{"formula": "monoclinic Sn2Fe2La2C", "sg": "C2/m", "xc": "r2SCAN", "average La Bader charge [e]": 1.53, "average Fe Bader charge [e]": 0.09, "average Sn Bader charge [e]": -0.89, "average C Bader charge [e]": -1.47}
{"formula": "orthorhombic Ag2BaAsSe4", "sg": "I222", "xc": "r2SCAN+rVV10", "average Ag Bader charge [e]": 0.28, "average Ba Bader charge [e]": 1.48, "average As Bader charge [e]": 0.61, "average Se Bader charge [e]": -0.66}
{"formula": "Ba2SiTe2S2", "sg": "P21/m", "xc": "r2SCAN+rVV10", "average Ba Bader charge [e]": 1.47, "average Si Bader charge [e]": 1.88, "average Te Bader charge [e]": -0.99, "average S Bader charge [e]": -1.42}
{"formula": "monoclinic Sn3InSr3", "sg": "C2/m", "xc": "r2SCAN", "average Sr Bader charge [e]": 1.33, "average In Bader charge [e]": -0.36, "average Sn Bader charge [e]": -1.22}